First-principles data

Compound  Space group  Functional  Result
CaAuBi  F4̄3m  DFT (r2SCAN)  calculated bandgap 0.00 eV
ScO  Fm-3m  DFT (r2SCAN)  plasma energy (minimum over polarisation directions) 7.74 eV; solar absorptance of a flat surface 9 %; light transmittance τv of a layer of thickness 200 nm under daylight illumination 0.0 %
Zr₆TiMo₉Si₂  P3̄m1  DFT (PBE)  ρ 7.83 g/cm3; energy of cohesion 6.29 eV atom⁻¹; DOS at EF 0.78 per eV per atom
Li2CaSiO4  Cm  DFT (r2SCAN)  highest piezoelectric coupling k² for thickness-longitudinal vibration 4.2 %; maximum longitudinal piezoelectric coefficient d33 13.8 pC/N; largest e33 over all crystal orientations 0.74 C/m²; maximum effective transverse piezoelectric coefficient e31,f 1.47 C/m²; maximum longitudinal piezoelectric voltage coefficient 101.6 mV m/N; max. harvester FoM e31,f²/ε 19.7 GPa